| crystal | symmetry | method | result |
|---|---|---|---|
| rubidium sodium rhodium fluoride Rb3Na2RhF9 | P-3m1 | r²SCAN | volume of the unit cell (15 atoms) 242.1 Å³; volume per atom 16.14 Å³ |
| niobium tungsten platinum telluride NbWPt2Te8 | Pmm2 | r2SCAN+rVV10 | volume of the unit cell 314.7 Å³; number of formula units Z 1; volume per atom 26.23 Å³ |
| Ba3V2O8 | R-3m | r²SCAN | volume of the unit cell (hexagonal axes, Z = 3) 619.7 Å³ |
| SrMnH8 | P42/nmc | GGA-PBE | volume of the unit cell (Z = 2) 174.2 Å³ |
| FePdNi2 intermetallic | P4/mmm | r²SCAN | volume of the unit cell 48.43 Å³; number of formula units Z 1 |
| zirconium niobium silicide Zr3NbSi4 | Pm | MACE-MPA-0 (machine-learned potential) | volume of the unit cell (Z = 1) 136.4 Å³ |
| rock-salt CdS | Fm-3m | GGA-PBEsol | volume of the unit cell 158.0 Å³; number of formula units Z 4 |
| vanadium titanium silicide VTiSi2 | Cmmm | GGA-PBEsol | volume of the unit cell (8 atoms) 107.0 Å³ |
| Ta | Fm-3m | PET-MAD-S 1.6 (machine-learned potential) | volume of the unit cell (4 atoms) 74.53 Å³ |
| LuScH2O2Se2 | Pm | GGA-PBEsol | volume of the unit cell 117.9 Å³; number of atoms in the cell 8 |
| PbLi2Sn intermetallic | Fm-3m | GGA-PBE | volume of the unit cell 346.0 Å³; number of atoms in the cell 16 |
| Pt12ZnGa3 | Im-3m | GGA-PBEsol | volume of the unit cell (32 atoms) 469.8 Å³ |
| hafnium tin oxide Hf3SnO7 | Pca21 | r²SCAN | volume of the unit cell 541.6 Å³; number of atoms in the cell 44 |
| Mg3Zn2S2SeTe2 | Cm | PET-OMat-S (machine-learned potential) | volume of the unit cell 528.9 Å³; number of formula units Z 2 |
| HfMoGe2 | Immm | GGA-PBE | volume of the unit cell (8 atoms) 138.4 Å³ |
| WTi3Si2Ta2 | Pm | MACE-MPA-0 (machine-learned potential) | volume of the unit cell (8 atoms) 126.7 Å³ |
| zirconium titanium tin silicide Zr3Ti3Sn2Si | P-62m | WC | volume of the unit cell 175.0 Å³; number of atoms in the cell 9; volume per atom 19.45 Å³ |
| benitoite-type BaTiSi3O9 | - | BEEF-vdW | volume of the unit cell (28 atoms) 387.5 Å³ |
| W2Ir3RhAl2 intermetallic | I4mm | GGA-PBEsol | volume of the unit cell 223.5 Å³; number of atoms in the cell 16; volume per atom 13.97 Å³ |
| calcium gallium oxide CaGa2O4 | Pna21 | r²SCAN | volume of the unit cell 729.1 Å³; number of atoms in the cell 56; volume per atom 13.02 Å³ |
| Ba2SrTiMoO8 | R3m | GGA-PBEsol | volume of the unit cell (hexagonal axes) 629.2 Å³; number of atoms in the cell 39; volume per atom 16.13 Å³ |
| rubidium plutonium bromide Rb2PuBr6 | P4/mnc | r2SCAN+rVV10 | volume of the unit cell 630.2 Å³; number of formula units Z 2 |
| LaB4N5 | P21 | r²SCAN | volume of the unit cell (20 atoms) 223.8 Å³ |
| thio-LISICON Li4GeS4 | - | HSE06+D3 | volume of the unit cell (Z = 4) 622.8 Å³; volume per atom 17.30 Å³ |
| HfTiIn4Al6 | I-42m | GGA-PBEsol | volume of the unit cell 466.7 Å³; number of formula units Z 2 |
| BaSF | P4/nmm | r²SCAN | volume of the unit cell (6 atoms) 147.2 Å³; volume per atom 24.53 Å³ |
| MgNbPt2 intermetallic | P4/mmm | SCAN+rVV10 | volume of the unit cell (4 atoms) 60.97 Å³ |
| Ta3SeCl7 | P3m1 | r2SCAN+rVV10 | volume of the unit cell 251.0 Å³; number of atoms in the cell 11 |
| NbRh intermetallic | Pm-3m | HSE | volume of the unit cell (Z = 1) 31.67 Å³ |
| ScZrOs2 intermetallic | Fm-3m | r²SCAN | volume of the unit cell 270.9 Å³; number of formula units Z 4 |
| HfAuCuAl | F-43m | r²SCAN | volume of the unit cell 261.2 Å³; number of formula units Z 4 |
| niobium aluminum indium carbide Nb6AlIn2C3 | Cm | BEEF-vdW | volume of the unit cell (Z = 2) 373.4 Å³; volume per atom 15.56 Å³ |